First-principles data

Tl₃CdBi (P2₁/m) by SevenNet-l3i5 (machine-learned potential) => cell volume 310.7 Å³, number of atoms in the cell 10
CdI2-type SiS2 (P-3m1) by LDA => conventional cell volume (3 atoms) 52.31 Å³